First-principles data

CdSnGe2Cl8 (P-1, no. 2); r2SCAN with spin–orbit coupling; SOC-corrected r2SCAN band gap: 2.79 eV
CaPd(BO3)2 (R-3, no. 148); DFT-r2SCAN; phonon free energy Fph(50 K): 100 meV per atom; phonon free energy Fph(100 K): 99 meV per atom; phonon free energy Fph(200 K): 93 meV per atom; phonon free energy Fph(298 K): 82 meV per atom; phonon free energy Fph(600 K): 17 meV per atom; phonon free energy Fph(1000 K): -120 meV per atom
CsNaSe (P4/nmm), Hg substituting for Na, 1 in 8; DFT-r2SCAN; unit-cell edge length a: 4.987 Å; lattice constant c: 8.195 Å; doped-site bond distance d_avg, averaged over the 4 nearest neighbours: 3.057 Å; change in cell volume per atom: 0.748 %
Sn3P4 (P-43m, no. 215); DFT (LDA); lowest photon energy hν with α ≥ 10 μm⁻¹: 1.434 eV; R at 589 nm: 50.26 %; RI at 589 nm: 4.911; optical constant k at λ = 589 nm: 2.134; RI at 193 nm: 0.953; optical constant k at λ = 193 nm: 2.494
MgCd3Zn2O6 (R3, no. 146), Hg-for-Cd substitution (HgCd), 1 in every 12 substituted; DFT-HSE06; computed widest DOS gap near the Fermi level EF: 1.677 eV; computed occupied-unoccupied gap: 1.677 eV
MgSn2O3 (Pnma, no. 62), Sb-for-Sn substitution (SbSn), multiplicity 4, Wyckoff letter c, fractional position 0.36, 0.25, 0.83; r2SCAN with HSE06 band edges; unpaired electron number in the q = +1 state: 0.00; unpaired electron number in the q = 0 state: 1; unpaired electron number in the q = -1 state: 0.00; unpaired electron number in the q = -3 state: 0.00
AlGa2Ge (P4/mmm); PET-OMat-S (machine-learned potential); bulk modulus B0: 62 GPa
Ga27As26N (P1); DFT-r2SCAN; electron band mass: 0.06 m_0
BaSiN2 (Cmce, no. 64), interstitial N (N_i), optimal growth conditions for forming the defect; r2SCAN with HSE06 band edges; formation energy (EF = Eg/2): 3.36 eV
Ag6InGa8 (R-3, no. 148); DFT-r2SCAN; volume-normalised absorption cross-section of a small spherical particle in water over 400–700 nm: 8.0 μm²/μm³; volume-normalised absorption cross-section of a small spherical particle in water over 700–1350 nm: 2.0 μm²/μm³
Mg6SiO8 (Fm-3m); DFT-PBEsol; crystal density: 3.47 g cm⁻³; energy relative to competing phases: 28 meV per atom
Ba4LuPt3O12 (C2/m, no. 12); DFT-r2SCAN; saturation magnetization: 0.038 T; DOS spin polarization at EF: -68 %